Computed values

When TiSnS2 in P6_3/mmc is calculated with DFT (r2SCAN), the energy above hull is 59 meV/atom, the cohesive energy is 4.55 eV/atom, the states at Fermi level is 0.31 per eV per atom, the unenhanced Sommerfeld coefficient is 2.92 mJ/(mol K²), the density is 4.55 g/cm³ and the formation energy with spin-orbit coupling is -1.085 eV/atom.
When AlTiSbO6 in P42nm is calculated with r2SCAN, quasi-harmonic to first order, at constant pressure, with the electrons' part, if any, the heat capacity at constant pressure at 300 K by r2SCAN is 158.4 J/(mol K).
We ran r2SCAN+U on Cu2CrF6 in Pnnm and found that its energy above hull is 75 meV/atom, its states at Fermi level is 0.42 per eV per atom, its unenhanced Sommerfeld coefficient is 8.91 mJ/(mol K²) and its density is 4.28 g/cm³.
When TlPd2Se3 in P-3m1 (element: Tl) is calculated with r2SCAN+rVV10, harmonic, the ratio of the lowest phonon gap's upper edge to its lower (1 if there is no gap) by r2SCAN is 1.14, the zero-point energy by r2SCAN is 25.8 meV per atom, the vibrational entropy at 298 K by r2SCAN is 239.4 J/(mol K), the mean frequency of Tl's vibrations by r2SCAN is 54 cm⁻¹, the mean force constant of Tl by r2SCAN is 41 N/m and the root-mean-square displacement of Tl along one axis at 0 K by r2SCAN is 0.0415 Å.
When Sr2CuFeO3S in P4/nmm is calculated with DFT (r2SCAN), the vibrational entropy (50 K) is 19.2 J/(mol K), the vibrational entropy (100 K) is 65.6 J/(mol K), the vibrational entropy (200 K) is 152.8 J/(mol K), the vibrational entropy (298 K) is 217.6 J/(mol K), the vibrational entropy (600 K) is 347.2 J/(mol K) and the vibrational entropy (1000 K) is 446.4 J/(mol K).
We ran PBEsol+DMFT on V3Cr3Sb2 in R32 and found that its electronic heat capacity coefficient γ is 22.160 mJ/(mol K²).
When NbRhNi4 in F-43m is calculated with PBEsol+DMFT, the electronic heat capacity coefficient γ is 24.948 mJ/(mol K²).
When Ba3Bi2RuO9 in P-1 is calculated with DFT (r2SCAN), the isochoric heat capacity (50 K) is 99 J/(mol K), the isochoric heat capacity (100 K) is 190 J/(mol K), the isochoric heat capacity (200 K) is 285 J/(mol K), the isochoric heat capacity (298 K) is 326 J/(mol K), the isochoric heat capacity (600 K) is 360 J/(mol K) and the isochoric heat capacity (1000 K) is 369 J/(mol K).
When Ti2RhCu3 in Fddd is calculated with DFT (r2SCAN), the energy above hull is 80 meV/atom, the cohesive energy is 4.68 eV/atom, the states at Fermi level is 0.69 per eV per atom, the unenhanced Sommerfeld coefficient is 9.78 mJ/(mol K²) and the density is 8.00 g/cm³.
We ran DFT (r2SCAN) on Mg2Rh3 in C2/m and found that its energy above hull is 34 meV/atom, its cohesive energy is 4.30 eV/atom, its states at Fermi level is 0.51 per eV per atom, its unenhanced Sommerfeld coefficient is 6.00 mJ/(mol K²) and its density is 7.45 g/cm³.
When GeTiTe3 in R-3 is calculated with PBEsol+DMFT, the electronic heat capacity coefficient γ is 12.995 mJ/(mol K²).
We ran DFT (r2SCAN) on LaMg3Al2 in Immm and found that its energy above hull is 88 meV/atom, its cohesive energy is 2.89 eV/atom, its states at Fermi level is 0.24 per eV per atom, its unenhanced Sommerfeld coefficient is 3.36 mJ/(mol K²) and its density is 3.02 g/cm³.
When Y2AlCo3 in R-3m is calculated with PBEsol+DMFT, the electronic heat capacity coefficient γ is 15.858 mJ/(mol K²).
When MoAlB4 in Immm is calculated with PBEsol+DMFT, the electronic heat capacity coefficient γ is 4.926 mJ/(mol K²).
When colusite Cu13Ge3WS16 is calculated with DFT (r2SCAN), the isochoric heat capacity (50 K) is 214 J/(mol K), the isochoric heat capacity (100 K) is 439 J/(mol K), the isochoric heat capacity (200 K) is 667 J/(mol K), the isochoric heat capacity (298 K) is 742 J/(mol K), the isochoric heat capacity (600 K) is 802 J/(mol K) and the isochoric heat capacity (1000 K) is 815 J/(mol K).
When Sr2MnHfO6 in I4/m is calculated with harmonic phonons (r2SCAN+U, with PBEsol+U's Born charges), the ratio of the lowest phonon gap's upper edge to its lower (1 if there is no gap) by r2SCAN+U is 1.1, the zero-point energy by r2SCAN+U is 60.6 meV per atom, the vibrational entropy at 298 K by r2SCAN+U is 218 J/(mol K) and the harmonic heat capacity at 298 K by r2SCAN+U is 198 J/(mol K).
We ran DFT (r2SCAN) on La3Mg7Ag2 in R-3m and found that its energy above hull is 36 meV/atom, its cohesive energy is 2.63 eV/atom, its states at Fermi level is 0.80 per eV per atom, its unenhanced Sommerfeld coefficient is 22.4 mJ/(mol K²) and its density is 4.31 g/cm³.
When LaScPd5Si2 in P4/mmm is calculated with DFT (r2SCAN), the energy above hull is 96 meV/atom, the cohesive energy is 5.04 eV/atom, the states at Fermi level is 0.34 per eV per atom, the unenhanced Sommerfeld coefficient is 7.20 mJ/(mol K²) and the density is 8.25 g/cm³.
We ran DFT (r2SCAN) on La2PdPtZn in P2_1/m and found that its energy above hull is 71 meV/atom, its cohesive energy is 4.69 eV/atom, its states at Fermi level is 0.61 per eV per atom, its unenhanced Sommerfeld coefficient is 7.20 mJ/(mol K²), its density is 9.01 g/cm³ and its formation energy with spin-orbit coupling is -0.860 eV/atom.
When Fe3Sn2 with 4 of 12 Fe atoms replaced by Co and 2 of 8 Sn atoms by Al is calculated with DFT (r2SCAN) (remark: it fails the test of stability), the volume change on forming from the elements is -6.43 %, the heat of formation is -0.0453 eV/atom and the energy above competing phases is 0.1098 eV/atom.
When the (11-20) surface plane of VMoN2 in P-6m2 (d_slab = 5.6 Å) is calculated with PBEsol+DMFT, the electronic heat capacity coefficient γ is 9.592 mJ/(mol K²).
When Ti2V2Mo3 in C2/m is calculated with DFT (r2SCAN), the energy above hull is 45 meV/atom, the cohesive energy is 5.16 eV/atom, the states at Fermi level is 0.91 per eV per atom, the unenhanced Sommerfeld coefficient is 15.05 mJ/(mol K²) and the density is 7.51 g/cm³.
When Ba5Ru2O9Cl2 in P6_3/mmc is calculated with DFT (r2SCAN), the isochoric heat capacity (50 K) is 121 J/(mol K), the isochoric heat capacity (100 K) is 227 J/(mol K), the isochoric heat capacity (200 K) is 333 J/(mol K), the isochoric heat capacity (298 K) is 382 J/(mol K), the isochoric heat capacity (600 K) is 428 J/(mol K) and the isochoric heat capacity (1000 K) is 441 J/(mol K).
We ran DFT (r2SCAN) on Sr2Au4ZnGe3 in P-4m2 and found that its energy above hull is 2 meV/atom, its cohesive energy is 3.58 eV/atom, its states at Fermi level is 0.42 per eV per atom, its unenhanced Sommerfeld coefficient is 10.0 mJ/(mol K²), its density is 9.73 g/cm³ and its formation energy with spin-orbit coupling is -0.556 eV/atom.